ScHfRuRh [No. 99] was studied in DFT (r2SCAN), where its width of hyperbolic range equals 0.00 eV and its mean interband ε2 from 800 to 2500 nm equals 40.